Computed values

With DFT (PBEsol), we obtain for HgGeO3 (R-3c, #167) an elastic Debye temperature θD of 457.6 K. Calculations on MgHgS2 (I-42d) with DFT (PBEsol) yield an elastic Debye temperature θD of 212.5 K. With DFT (PBEsol), we obtain for NbCaNO2 (P4mm, #99) an elastic Debye temperature θD of 449.7 K. Calculations on ZnCdMg2S4 (P3m1, #156) with DFT (PBEsol) yield an elastic Debye temperature θD of 294.5 K. With HSE06 hybrid DFT, we obtain for SrO4 (C2/c, #15) an elastic Debye temperature θD of 324.5 K. With DFT (PBEsol), we obtain for Cd2Mg2CsP3 (R-3m, #166) an elastic Debye temperature θD of 292.8 K. Calculations on Hf3Zr3Ge2Si (P-62m, #189) with DFT (PBEsol) yield an elastic Debye temperature θD of 364.5 K. Calculations on InGa3Al2P6 (Pmm2) with PET-OMAD-S (machine-learned potential) yield an elastic Debye temperature θD of 394.9 K. With DFT (PBEsol), we obtain for Zn4NiPtLa2 (Amm2, #38) an elastic Debye temperature θD of 228.9 K. With DFT (PBEsol), we obtain for Pb3Ge5 (Pmm2, #25) an elastic Debye temperature θD of 178.7 K. Calculations on Sn4Pt3 (C2/m, #12) with MACE-MPA-0 (machine-learned potential) yield an elastic Debye temperature θD of 186.0 K. With DFT (PBEsol), we obtain for BiMgBaH (P4/nmm, #129) an elastic Debye temperature θD of 220.2 K. Calculations on Ga4AlN5 (I4/m, #87) with DFT (PBEsol) yield an elastic Debye temperature θD of 772.7 K. With DFT (PBEsol), we obtain for BaSiSe3 (C2/m, #12) an elastic Debye temperature θD of 169.4 K. With r2SCAN meta-GGA, we obtain for RhCaO6Br (P312, #149) an elastic Debye temperature θD of 503.3 K. With DFT (PBEsol), we obtain for Sc2InGaO6 (R-3) an elastic Debye temperature θD of 525.5 K.